DFT results

cubic MgPbRb₂Cl₆ (space group Fm3̄m) by r2SCAN+rVV10 shifted to the HSE06 gap -> absorption threshold for vertical transitions at α = 10 μm⁻¹ 5.23 eV, 589 nm absorption coefficient due to k-conserving transitions 0.00 per μm, ideal solar conversion efficiency of a 0.5 micron thick PV cell without phonon-assisted absorption 0.0 %
K2ScSbTe4 (space group P2/m) by r2SCAN+rVV10 shifted to the HSE06 gap -> absorption threshold for vertical transitions at α = 10 μm⁻¹ 1.96 eV, ideal solar conversion efficiency of a 0.5 micron thick PV cell without phonon-assisted absorption 26.6 %
cubic LuLiRb₂Cl₆ (space group Fm3̄m) by r2SCAN+rVV10 shifted to the HSE06 gap -> absorption threshold for vertical transitions at α = 10 μm⁻¹ 7.05 eV, 589 nm absorption coefficient due to k-conserving transitions 0.00 per μm, ideal solar conversion efficiency of a 0.5 micron thick PV cell without phonon-assisted absorption 0.0 %
cubic ThPtRa₂O₆ (space group Fm3̄m) by r2SCAN shifted to the HSE06 gap -> absorption threshold for vertical transitions at α = 10 μm⁻¹ 5.18 eV, 589 nm absorption coefficient due to k-conserving transitions 0.00 per μm, ideal solar conversion efficiency of a 0.5 micron thick PV cell without phonon-assisted absorption 0.0 %
cubic MoSrBa₂O₆ (space group Fm3̄m) by r2SCAN shifted to the HSE06 gap -> absorption threshold for vertical transitions at α = 10 μm⁻¹ 4.13 eV, 589 nm absorption coefficient due to k-conserving transitions 0.00 per μm, ideal solar conversion efficiency of a 0.5 micron thick PV cell without phonon-assisted absorption 0.3 %
cubic NpCdRa₂O₆ (space group Fm3̄m) by r2SCAN shifted to the HSE06 gap -> absorption threshold for vertical transitions at α = 10 μm⁻¹ 4.56 eV, 589 nm absorption coefficient due to k-conserving transitions 0.00 per μm, ideal solar conversion efficiency of a 0.5 micron thick PV cell without phonon-assisted absorption 0.0 %
cubic AgNaRb₂F₆ (space group Fm3̄m) by r2SCAN shifted to the HSE06 gap -> absorption threshold for vertical transitions at α = 10 μm⁻¹ 3.13 eV, 589 nm absorption coefficient due to k-conserving transitions 0.00 per μm, ideal solar conversion efficiency of a 0.5 micron thick PV cell without phonon-assisted absorption 3.9 %
monoclinic TaMn₂Ba₃O₉ (space group C2/m) by r2SCAN+U shifted to the HSE06 gap -> absorption threshold for vertical transitions at α = 10 μm⁻¹ 1.88 eV, ideal solar conversion efficiency of a 0.5 micron thick PV cell without phonon-assisted absorption 26.8 %
cubic Zn₄Li₃NaF₁₂ (space group Im3̄) by r2SCAN shifted to the HSE06 gap -> absorption threshold for vertical transitions at α = 10 μm⁻¹ 8.53 eV, 589 nm absorption coefficient due to k-conserving transitions 0.00 per μm, ideal solar conversion efficiency of a 0.5 micron thick PV cell without phonon-assisted absorption 0.0 %
grossular (Al₂Ca₃Si₃O₁₂) by r2SCAN shifted to the HSE06 gap -> absorption threshold for vertical transitions at α = 10 μm⁻¹ 8.43 eV, 589 nm absorption coefficient due to k-conserving transitions 0.00 per μm, ideal solar conversion efficiency of a 0.5 micron thick PV cell without phonon-assisted absorption 0.0 %